Al2O3 covered by crystalline NbScN2 by r2SCAN meta-GGA (remark: a learned potential made the glass; this method failed its lab check) → effective work function of the metal on the dielectric 3.512 eV
HfO2 covered by Sb3Au by r2SCAN meta-GGA (remark: a learned potential made the glass; this method failed a lab check: effective work function on HfO₂) → effective work function of the metal on the dielectric 4.53 eV
Al2O3 covered by crystalline Mo3TaN4 by r2SCAN meta-GGA (remark: a learned potential made the glass; this method failed its lab check) → effective work function of the metal on the dielectric 3.545 eV
HfSiO4 covered by HfRu by r2SCAN meta-GGA (remark: a learned potential made the glass; this method failed a lab check: effective work function on HfO₂) → effective work function of the metal on the dielectric 4.29 eV
Pb3W on amorphous HfSiO4 by r2SCAN meta-GGA (remark: a learned potential made the glass; this method failed a lab check: effective work function on HfO₂) → effective work function of the metal on the dielectric 4.21 eV
Ir3Sb on amorphous HfSiO4 by r2SCAN meta-GGA (remark: a learned potential made the glass; this method failed a lab check: effective work function on HfO₂) → effective work function of the metal on the dielectric 5.033 eV
HfO2 covered by BaSi by r2SCAN meta-GGA (remark: a learned potential made the glass; this method failed a lab check: effective work function on HfO₂) → effective work function of the metal on the dielectric 3.33 eV
SiO2 covered by Sr3Pt by r2SCAN meta-GGA (remark: a learned potential made the glass) → effective work function of the metal on the dielectric 2.892 eV, metal work function after separation from the dielectric 2.566 eV
SiO2 covered by AuLa by r2SCAN meta-GGA (remark: a learned potential made the glass) → effective work function of the metal on the dielectric 3.26 eV, metal work function after separation from the dielectric 2.59 eV, unrelaxed work of separation 2.00 J m-2